Simulation summary

We ran r2SCAN+U on Ba5La2Cr2O11 (I4/mmm) and found that its net magnetic moment is 0.00 μB per formula unit. We ran r2SCAN+rVV10 on SrC2 (C2/m) and found that its total magnetic moment is 0.00 μB/formula unit. We ran r2SCAN+rVV10 on LaGeS3 (P21/c) and found that its total spin moment is 0.00 μB per formula unit. We ran PBEsol+U on DyCuPb (F-43m) (remark: another spin order may be lower) and found that its magnetic moment per formula unit is 4.92 μB. We ran r2SCAN+rVV10 on TlBiSe2 (Fd-3m) and found that its total spin moment is 0.00 μB/formula unit. We ran r²SCAN on HfCuAl (Cmcm) and found that its total magnetic moment is 0.00 μB/formula unit. We ran r²SCAN on HfZr3O8 (P-1) and found that its total spin moment is 0.00 μB/formula unit. We ran LDA on CoNi3B2 (Fmm2) (remark: other calculations of this phase find no net moment) and found that its net moment per formula unit is 0.63 μB. When LuCo4Au (F-43m) is calculated with r2SCAN+rVV10, the magnetic moment per formula unit is 6.40 μB. We ran r²SCAN on Co4NiPt4 (I4/mmm) and found that its net moment per formula unit is 10.24 μB. We ran r²SCAN on Sr2Co2O5 (Cc) and found that its net magnetic moment is 8.00 μB/formula unit. When MnPd (Pm-3m) is calculated with r2SCAN+D4 (remark: in its own antiferromagnetic order), the magnetic moment is 0.00 μB per formula unit.